DFT results

r2SCAN+rVV10 gives a SrSn (111)/NdSb (100) stack a work of separation of 0.83 J/m², a shortest distance across of 3.00 Å and a contact potential of -0.50 eV.
r2SCAN+rVV10 predicts that Fm-3m YH2(111) on Fm-3m Ni(111) has a work of separation of 2.69 J/m², a shortest distance across of 1.61 Å and a contact potential of -2.08 eV.
r2SCAN+rVV10 predicts that an AgGaTe2 (101)/Ag2SiS3 (001) stack has a work of separation of 0.39 J/m², a shortest distance across of 2.54 Å and an interface dipole of -0.40 eV.
r2SCAN+rVV10 gives a PbS (100)/Rb2S5 (001) stack a work of separation of 0.34 J/m², a shortest distance across of 3.24 Å and an interface dipole of 0.41 eV.
r2SCAN+rVV10 predicts that a Nb (110)/tetragonal GeO2 (100) stack (remark: this method failed a lab check: work of separation) has a work of separation of 3.81 J/m².
r2SCAN+rVV10 gives Fd-3m Bi2Ru2O7(110) on P-4m2 AlInP2(100) [zincblende (110)] (remark: this method failed a lab check: work of separation) a work of separation of 1.71 J/m².
r2SCAN+rVV10 predicts that the CuAu (101)/SrF2 (111) (fluorite structure) interface (remark: this method failed a lab check: a work of adhesion's change between two substrates) has a work of separation of 0.450 J/m², a work of adhesion (at most twice the metal's surface energy) of 0.454 J/m² and a contact angle of 133 degrees.
r2SCAN+rVV10 predicts that the Rh (111)/MoN (10−11) (δ-MoN structure) interface has a work of separation of 3.86 J/m², a work of adhesion (at most twice the metal's surface energy) of 3.86 J/m², a contact angle of 63.5 degrees and a spacing of 1.91 Å.